Calculated properties

1. CuInSnS<sub>4</sub> (Imma): fully quasi-harmonic phonons in HSE06 (with r²SCAN's k-mesh correction) directionally averaged coefficient of linear thermal expansion at 300 K from HSE06 within the full quasiharmonic approximation 15.0 10⁻⁶/K